Simulation summary

When Ni1 Pd14 Zn1 (Amm2) is calculated with r²SCAN, the total spin moment is 5.34 μB per formula unit.
We ran r²SCAN on Fe6 Ga4 Ti1 Zn2 (Immm) and found that its total spin moment is 0.00 μB per formula unit.
When N3 Pa1 Ti1 (Pnma) is calculated with r²SCAN, the total spin moment is 0.00 μB per formula unit.
When Cs1 Ga1 Se3 (P21/c) is calculated with r2SCAN+rVV10, the total spin moment is 0.00 μB per formula unit.